* SnB2O3F2 (space group P31m): r2SCAN, static, by perturbation theory maximum co-polarised NLO coefficient d in the static limit 1.85 pm/V, powder average of the second-order non-linear coefficient d at zero frequency 1.27 pm/V